First-principles data

- hexagonal AlLaO6Te (P6322): a learned potential, at 300 K with vibrations, on a structure that the potential relaxed and DFT didn't vibrationally corrected equilibrium volume at room temperature (machine learning interatomic potential) 12.85 Å3/atom